Simulation summary

Q: What does rVV10 give for L21 TiCo2Al?
A: The volume of the unit cell is 200.1 Å³, the number of atoms in the cell is 16 and the volume per atom is 12.51 Å³.

Q: What does PET-OMAD-S (machine-learned potential) give for Ga3Sb2As (space group P-1)?
A: The volume of the unit cell (Z = 2) is 321.1 Å³.